DFT results

* Sc2InAlN4 (R3m): PBEsol θ_D from elastic constants 738.0 K
* Zn2CaN2 (P-3m1): r²SCAN density 5.39 g/cc, decomposition energy ΔE_d (compound minus competing phases) -95 meV atom⁻¹, cohesive energy of the solid 3.47 eV per atom
* HfZr2Pt4Sb4 (I-42m), at 600 K: r²SCAN phonon thermal conductivity 4.0 W m⁻¹ K⁻¹, k_L (no isotope scattering) 4.0 W m⁻¹ K⁻¹, κ_L at 100 nm grain size 2.5 W m⁻¹ K⁻¹, thermal diffusivity of the lattice 2.2 mm²/s, C_V/V 1.77 MJ/(m³ K), anharmonic phonon linewidth as a percentage of phonon frequency (weighted by heat capacity) 1.1
* Al3Ga5Ca2 (P-4m2): r²SCAN shortest Ga–Al distance 2.48 Å, nearest-neighbour Ga–Ga distance 2.60 Å, nearest-neighbour Al–Al distance 2.63 Å, shortest Ca–Ga distance 3.30 Å
* UCa2K3O6 (C2/m): r2SCAN+U (remark: without LO-TO splitting) ω_max(Γ) 607 cm-1
* ZnAuPdCa (R3m): r²SCAN N(E) within ~0.2 eV of E_F 0.340 states/eV per atom, average electron speed at the Fermi level 8.331 10⁵ m/s, Drude plasma energy ħω_p averaged over directions 5.905 eV, in-plane Drude plasma frequency 6.512 eV, intraband plasma energy for polarisation parallel to the c axis 4.449 eV, ρ_0λ averaged over transport directions 12.96 10⁻¹⁶ Ω m²
* SrAg2InAl (Imm2): r²SCAN (remark: metallic, and in good metals electrons carry most of the heat) Pugh's ratio B/G 3.12, compressional wave velocity 3.60 km s⁻¹, transverse acoustic velocity 1.71 km s⁻¹, Debye sound velocity v_D 1.92 km s⁻¹, Debye temperature 198 K, minimal lattice thermal conductivity (k_min) 0.47 W m⁻¹ K⁻¹
* CoNa6Br8 (R-3m): r2SCAN+U+rVV10 shifted to the HSE06 gap static refractive index n(0) 1.71, high-frequency dielectric constant 2.93, optical constant n at 589 nm 1.74, V_d 34, photon energy at which the direct absorption coefficient reaches 1 μm⁻¹ 4.34 eV, calculated onset–gap separation (E_onset − E_gap) 0.34 eV
* LaSbO4 (P21/c), O vacancy, site 4e at 0.09 0.12 0.33, in the growth that favours it most: r2SCAN with HSE06 band edges (remark: further charges may be stable) charge-state +2 formation energy (E_F at the VB maximum) -3.32 eV, charge-state +1 formation energy (E_F at the VB maximum) -0.82 eV, charge-state 0 formation energy (E_F at the VB maximum) 1.54 eV
* TiO2 (101) [I4_1/amd] on InGaAs2 (100) [P-4m2] [zincblende (110)]: r2SCAN+rVV10 interfacial work of separation 0.31 J m⁻², minimum distance across the interface d_min 2.45 Å, interfacial dipole energy 0.15 eV
* NdAlO3 (01-12) [R-3c] on HfO2 (010) [Pbca]: r2SCAN+rVV10 minimum distance across the interface d_min 1.99 Å
* ZrGa3Cl7 (Cm): HSE06 calculated minimum vertical gap between the valence and conduction bands 3.14 eV, calculated band gap with SOC 3.09 eV
* Mo2P3O12 (P-1): r2SCAN+U elastic stiffness constant C45 -8.6 GPa, elastic stiffness constant C46 6.7 GPa, elastic stiffness constant C56 -15.1 GPa
* AuNO3 (R-3c): PBEsol enthalpy of formation 0.0 eV per atom
* In2AgAsSe2 (I-4m2): HSE06 + SOC CBM effective mass 0.07 m₀
* AlInMnF6 (P312): r2SCAN+U elastic stiffness constant C11 79.8 GPa, elastic stiffness constant C12 53.7 GPa, elastic stiffness constant C13 25.2 GPa, elastic stiffness constant C33 39.4 GPa, elastic stiffness constant C44 10.0 GPa, elastic stiffness constant C15 3.7 GPa
* C14H18ClNO2 (P-1): r2SCAN+rVV10 shifted to the HSE06 gap photon energy at which the direct absorption coefficient reaches 1 μm⁻¹ 4.98 eV, calculated onset–gap separation (E_onset − E_gap) 0.26 eV, photon energy at which the direct absorption coefficient reaches 10 μm⁻¹ 5.36 eV, α_dir(589 nm) 0.00 per μm, ideal PCE at 0.5 μm absorber thickness (direct transitions only) 0.0 %
* RuInZn2O6 (R3): r²SCAN maximum on-site magnetic moment 1.56 μB, net magnetization 0.00 T, energy of the lowest non-ferromagnetic order relative to the ferromagnetic state -23 meV per magnetic atom
* Zn4AgPd3Sr2 (P-4m2): r²SCAN unscreened free-electron (Drude) plasma energy 4.79 eV, minimum principal-axis bare plasma energy ħω_p,min 3.42 eV, lowest plasmon frequency 10.25 eV, localized surface plasmon resonance quality factor −ε_1/ε_2 at 633 nm 1.1, total solar absorptance of an opaque surface 29 %, T_lum (film thickness 10 nm) 39 %
* AgBS2 (R3c), beryllium substitutional on boron, growth conditions giving the lowest defect formation energy: r2SCAN with HSE06 band edges (remark: further charges may be stable) charge-state -1 formation energy (E_F at the VB maximum) 2.17 eV
* Tl4Se2S (Cmcm): r2SCAN+rVV10 D(E_F) 0.045 per eV per atom
* C16H13ClN2S (P-1): r2SCAN+rVV10 electron DOS mass m_de 12 m₀, effective DOS N_c (T = 300 K) 1e+21 cm^-3, energy offset of the second conduction band from the first 0.09 eV, hole effective mass 7.5 m₀, hole density-of-states effective mass 5.5 m₀, valence-band effective DOS at 300 K 3.2e+20 cm^-3
* NiGeTeO6 (P-31c): r2SCAN+U rms displacement of O along c at 298 K 0.072 Å, root-mean-square displacement of oxygen perpendicular to the c axis at 298 K 0.067 Å
* BeSe (110) [F-43m] on As2Te3 (201) [C2/m]: r2SCAN+rVV10 interfacial work of separation 0.20 J m⁻², minimum distance across the interface d_min 2.82 Å, interfacial dipole energy 0.24 eV
* Al2Zn15Mg2 (R-3m): r²SCAN V_zz at the Mg nucleus 0.86 ×10²¹ V/m², electric field gradient asymmetry η at the magnesium nucleus 0.00, magnitude of C_Q(Mg) 4.13 MHz, highest Mg NQR frequency 1.24 MHz, V_zz at the Al nucleus -1.83 ×10²¹ V/m², electric field gradient asymmetry η at the aluminum nucleus 0.00
* Pb3CdS3Se (Pmmm): HSE06 calculated band-gap energy 0.6 eV
* Co5Sr6O15 (C2), T = 300 K: r2SCAN+U median phonon group velocity (heat-carrying modes, κ_max direction) 2.6 km s⁻¹, median phonon scattering time for heat-carrying modes in the direction of best heat conduction 1.5 ps
* C2HCl5 (P2_1/c): rVV10 (remark: doubtful) reciprocal of the direction-averaged inverse hole effective mass 2.248 m₀
* BaSrCr4O8 (P-31m): r²SCAN N(E) within ~0.4 eV of E_F 0.377 states/eV per atom, spin polarization around the Fermi energy 99.98 %, largest atomic spin magnetic moment 2.868 μB
* CaLaNi8C2 (P6/mmm): r²SCAN imaginary dielectric function ε_2 (interband only) at 0.5 eV 50, imaginary dielectric function ε_2 (interband only) at 0.75 eV 47, imaginary dielectric function ε_2 (interband only) at 1 eV 37, imaginary dielectric function ε_2 (interband only) at 1.25 eV 29, imaginary dielectric function ε_2 (interband only) at 1.5 eV 28, imaginary dielectric function ε_2 (interband only) at 2 eV 23
* Ge2SSe (Pmc2_1), nanosheet, thickness of 2 layers: rev-vdW-DF2 cleavage energy E_cl 0.5 J m⁻²
* melt-quenched amorphous Hf0.85La0.15O1.003N0.615: r2SCAN+rVV10 (remark: a learned potential made the glass) density 9.285 g/cc, tensile modulus 146.011 GPa, mean cation coordination number 6.120, bond length averaged over all bonds 2.200 Å, formation energy per atom (E_form) -2.943 eV per atom